Computed values

HSE03 predicts that FrPtF6 in R-3m (remark: doubtful: the cell isn't fully relaxed) has a cell volume V (hexagonal axes) of 491.5 Å³ and a number of atoms in the cell of 24.